First-principles data

* Y2AgSn in P21/m: DFT (r2SCAN) mean atomic volume 26.3 A^3/atom
* V$_{3}$CP in #62: DFT (r2SCAN) 3d orbital population per V atom (occupied states) 4.0, occupied V 3d band centre relative to E$_{F}$ -2.73 eV, 2p orbital population per C atom (occupied states) 3.3, occupied C 2p band centre relative to E$_{F}$ -4.72 eV, 3p orbital population per P atom (occupied states) 3.7, occupied P 3p band centre relative to E$_{F}$ -5.24 eV
* Sn3W2O9 in P213: DFT (r2SCAN) ρ$_{calc}$ 4.84 g/cm^3, energy relative to competing phases 93 meV atom⁻¹, atomization energy per atom 5.51 eV per atom
* KNiPaS4 in P-1: r²SCAN shifted to the HSE06 gap calculated absorption onset relative to the band gap 0.05 eV, absorption threshold for vertical transitions at α = 10 μm⁻¹ 2.39 eV, α at 589 nm (direct transitions only) 0.00 per μm, theoretical maximum power conversion efficiency of a 0.5 μm thick solar cell from direct absorption 18.3 %